Computed values

When tetragonal W₉PbAs₂ in P4/mmm is calculated with r²SCAN, the total spin moment per formula unit is 0.00 μB. We ran LDA on Fe2PdPt5 in I4/mmm (remark: not the ground state) and found that its total magnetic moment per formula unit is 8.18 μB. When trigonal Ba₁₀(AsO₄)₆(O₂) in P3̄ is calculated with r²SCAN, the magnetic moment is 0.00 μB/formula unit. We ran GGA-PBEsol on trigonal FeCo₃Pd₂ in P3m1 (remark: doubtful; another spin order may be lower) and found that its total magnetic moment is 8.21 μB per formula unit. When delafossite CuFeO2 in R-3m is calculated with GGA-PBE (remark: in its own antiferromagnetic order), the total magnetic moment is 0.00 μB per formula unit. We ran r²SCAN+rVV10 on orthorhombic Mn₅Ga₂Sn in Imm2 and found that its total magnetic moment is 0.00 μB per formula unit. We ran GGA-PBE on TaVB2 in Amm2 and found that its magnetic moment per formula unit is 0.00 μB. When monoclinic Zr₁₁N₁₅ in C2/m is calculated with r²SCAN, the total spin moment is 0.00 μB per formula unit.